DFT results

Task: estimate the DFT (PBEsol) result for CdHg2ZnTeS3 (Amm2) (+2.25% shear strain between [010] and [001]).
Answer: ΔE vs. the undeformed cell 1.128 meV/atom and shear stress 0.626 GPa

Q: What does DFT (PBEsol) give for rhombohedral cadmium mercury sulfide (Cd3Hg2S5) (R3m, no. 160) (-1% axial strain in the [0001] direction)?
A: The ΔE vs. the undeformed cell is 0.519 meV/atom and the σ (uniaxial, tension positive) is -0.663 GPa.

Q: What does DFT (r2SCAN) give for chalcopyrite ZnGeAs2 (+3.6% (001) biaxial strain, out-of-plane dimension fixed)?
A: The ΔE vs. the undeformed cell is 26.51 meV/atom and the average in-plane stress (tensile positive) is 4.823 GPa.

Task: estimate the PET-OMat-S (machine-learned potential) result for orthorhombic copper gallium oxide (CuGaO2) (Pna21, no. 33) (-2.4% axial strain in the [001] direction).
Answer: ΔE vs. the undeformed cell 2.949 meV/atom and σ (uniaxial, tension positive) -3.117 GPa

Task: estimate the WC result for wurtzite BeSe (+3% (11-20) biaxial strain, out-of-plane dimension fixed).
Answer: ΔE vs. the undeformed cell 17.06 meV/atom and average in-plane stress (tensile positive) 5.285 GPa

Q: What does PET-MAD-S 1.6 (machine-learned potential) give for In2GaTe3 (P-3m1) (+2% biaxial strain in the (0001) plane)?
A: The ΔE vs. the undeformed cell is 3.976 meV/atom and the average in-plane stress (tensile positive) is 1.098 GPa.

Task: estimate the PET-OMat-S (machine-learned potential) result for ZrCr6Ge6 (P6/mmm) (-0.75% uniaxial strain along [0001]).
Answer: ΔE vs. the undeformed cell 0.752 meV/atom and σ (uniaxial, tension positive) -2.345 GPa

Task: estimate the PET-OMAD-S (machine-learned potential) result for orthorhombic tantalum germanide (TaGe2) (Pnma, no. 62) (+1.5% strain along [100], no Poisson relaxation).
Answer: ΔE vs. the undeformed cell 2.899 meV/atom and σ (uniaxial, tension positive) 3.679 GPa